Stillinger-Weber (force field) gives Cd10SeSTe8 (Pm) a unit cell volume of 646.5 Å³, a number of atoms in the cell of 20 and a volume per atom of 32.33 Å³.
PBE predicts that RbAuTe (P63/mmc) has a unit cell volume (6 atoms) of 211.5 Å³ and a volume per atom of 35.25 Å³.